DFT results

LiBi2OsO6 in R3, start: r²SCAN; G0W0@r²SCAN; band gap by G0W0 from r2SCAN: 1.78 eV; least direct gap within one spin by G0W0 from r2SCAN: 1.97 eV; splitting of the conduction edge between the spins by G0W0 from r2SCAN: 0.00 eV; splitting of the valence edge between the spins by G0W0 from r2SCAN: 0.00 eV
Ca2CrNbO6 in P21/c, start: r²SCAN; G0W0@r²SCAN; band gap by G0W0 from r2SCAN: 3.00 eV; least direct gap within one spin by G0W0 from r2SCAN: 3.16 eV; splitting of the conduction edge between the spins by G0W0 from r2SCAN: 0.00 eV; splitting of the valence edge between the spins by G0W0 from r2SCAN: 0.00 eV
PbBiFeTiO6 in R3, start: r²SCAN; G0W0@r²SCAN; band gap by G0W0 from r2SCAN: 3.14 eV; least direct gap within one spin by G0W0 from r2SCAN: 3.14 eV; splitting of the conduction edge between the spins by G0W0 from r2SCAN: 0.00 eV; splitting of the valence edge between the spins by G0W0 from r2SCAN: 0.00 eV